formula, symmetry, case, theory, remark, top optical phonon [cm-1]
RbLiZnF₆, P312, +0.75% uniaxial strain parallel to [0001], hybrid DFT (HSE06), without LO-TO splitting, 472
AgAlSiO4, I-4, -, MACE-MPA-0 (machine-learned potential), without LO-TO splitting, 927
C₂₈H₃₀O₂S₂, P-1, under an applied pressure of 1.5 GPa, HSE06+D3(BJ), without LO-TO splitting, 3244
In₂Al₂AsSb₃, P-4m2, same cell size and shape as In₂Al₂PSb₃, PET-OMAD-S (machine-learned potential), without LO-TO splitting, 336
Ba₂IrO₄, I4/mmm, -0.5% uniaxial strain parallel to [110], hybrid DFT (HSE06), without LO-TO splitting, 593
Zn₅S₃SeTe, R3m, +3% (10-10) biaxial strain, PET-OMat-S (machine-learned potential), without LO-TO splitting, 299
Rh₂ZnPtBi₈, I4/mmm, -, hybrid DFT (HSE06), without LO-TO splitting, 133
Ba₂Ta₂O₇, Imma, -, DFT (r2SCAN), has imaginary modes; without LO-TO splitting, 847
HgGaBr₄, P-1, under an applied pressure of 1.5 GPa, r2SCAN+D3(BJ), without LO-TO splitting, 298
Bi14WO24, P1, -, r2SCANh, without LO-TO splitting, 953
Cu2HgPbS4, I-42m, "+2% biaxial strain in the (001) plane, other dimensions held", hybrid DFT (HSE06), without LO-TO splitting, 301
CsPdCl₃, C2/m, -, SevenNet-0 (machine-learned potential), doubtful: it relaxed to a cell whose proportions differ from the given one's by over 8%; without LO-TO splitting, 313
SrMgTi₂SnO₈, Cm, -, DFT (r2SCAN), without LO-TO splitting, 698
sarcopside-type Co₃(PO₄)₂, -, -, r2SCAN+U, without LO-TO splitting, 1138
HfCuSi₂, P4/nmm, -, DFT (r2SCAN), without LO-TO splitting, 360
MgMoN2, P63/mmc, -, vdW-DF3-opt1, without LO-TO splitting, 776
Nb₃CrMo₄, P4/mmm, same cell size and shape as Nb₃TiMo₄, DFT (r2SCAN), without LO-TO splitting, 298
TaNbWSi₆, P2, -, DFT-PBEsol, without LO-TO splitting, 425
Zr₃Co₂NiSi₃, P3m1, -, MACE-MPA-0 (machine-learned potential), without LO-TO splitting, 311
TiZrSSe₃, P3m1, -, rVV10, without LO-TO splitting, 316
MgCd2SeTe2, P3m1, -, DFT-PBEsol, without LO-TO splitting, 246
InAu₂Sb, Pm, +1.5% uniaxial strain parallel to [010], hybrid DFT (HSE06), doubtful: it relaxed to a cell whose proportions differ from the given one's by over 8%; without LO-TO splitting, 139
C10H12Br2CuN4O2, P-1, -, rVV10, without LO-TO splitting, 3132
Au₆In₂Sn, C2/m, -, DFT-PBEsol, without LO-TO splitting, 147
MnNiAl, P4/nmm, -, DFT (r2SCAN), without LO-TO splitting, 361
LiIn2AlCl6, Fm-3m, -, DFT-PBEsol, without LO-TO splitting, 357
Sc₃GeO, Pm-3m, -, DFT-PBEsol, without LO-TO splitting, 530
Ba4Ta2O9, P63/m, "+2.4% uniaxial strain along [1-100], other dimensions held", DFT (r2SCAN), without LO-TO splitting, 788
BaInNbO5, C2/c, -, DFT (r2SCAN), has imaginary modes; without LO-TO splitting, 838
MoCo₂Pt, I4/mmm, -, MACE-MPA-0 (machine-learned potential), without LO-TO splitting, 220
CdZnAl₄O₈, R3m, -, PET-MAD-S 1.6 (machine-learned potential), without LO-TO splitting, 836
SnTeSe₄, C2/m, -, r2SCAN+rVV10, without LO-TO splitting, 243